r2SCAN+rVV10 predicts that Sr3TeSe2 in Immm has a computed least direct gap of 2.68 eV and a computed band gap with spin-orbit coupling of 2.09 eV.

HSEsol gives antiperovskite AlY3C (remark: doubtful: differences from other cells or methods may come from unequal k-meshes, smearings or other settings; without LO-TO splitting) a highest zone-center phonon frequency of 350 cm-1.

HSE06+BSE gives Te2O3F2 in P-1 a binding energy of the lowest direct exciton of 0.595 eV, an energy of the lowest bright exciton of 4.251 eV, an onset of strong absorption (10 per μm) of 4.085 eV, a reflectance at 589 nm of 14.83 % and a refractive index at 589 nm of 2.252.

r²SCAN gives lanthanum magnesium tantalum oxide (La3Mg2TaO9) in P21/c an electron density of states mass of 8.2 m_e, an effective density of conduction states at 300 K of 5.9e+20 per cm³, a distance to the next conduction band of 0.00 eV, a hole mass of 2.8 m_e, a hole density of states mass of 4.9 m_e and an effective density of valence states at 300 K of 2.7e+20 per cm³.

r2SCAN and HSE06 gives magnesium indium iridium oxide (Mg2InIrO6) in R3 a largest longitudinal e of 0.41 C/m², a largest longitudinal d of 2.9 pC/N, a largest shear d of 6.0 pC/N, a size of hydrostatic d of 1.3 pC/N, a largest longitudinal g of 23.8 mV m/N and a largest thickness coupling k2 of 0.5 %.

r²SCAN predicts that Ti2FeRh intermetallic in Fm-3m (remark: metallic, and in good metals electrons carry most of the heat) has a bulk over shear modulus of 2.41, a longitudinal sound speed of 5.94 km/s, a transverse sound speed of 3.07 km/s, a mean sound speed of 3.44 km/s, a Debye temperature of 423 K and a minimum lattice thermal conductivity of 1.1 W/(m K).

r²SCAN gives the (0001) surface of Pt2Sn3 in P63/mmc (ending in Sn over Pt) a work function of 4.00 eV.

B3LYP gives rock-salt FeO (cell and ions relaxed in r2SCAN+U) a computed band gap of 2.76 eV.

r²SCAN gives Ba5GeN2 in Pm (no spin) a formation energy of -0.61 eV/atom.

r²SCAN gives Ca7Ni4Sn13 intermetallic in P4/m a permittivity at 633 nm (ε1) of -0.16 and a permittivity at 633 nm (ε2) of 21.

PET-MAD-S 1.6 (machine-learned potential) gives Ta2WMo3 in Amm2 a shear modulus (Hill average) of 85.82 GPa, a Young's modulus (Hill average) of 223.1 GPa, a Poisson's ratio (Hill average) of 0.300, a longitudinal speed of sound in a polycrystal of 4.623 km/s, a transverse speed of sound in a polycrystal of 2.473 km/s and an elastic Debye temperature of 323.4 K.

HSE gives SnGaPo in R-3m a computed band gap of 0.00 eV.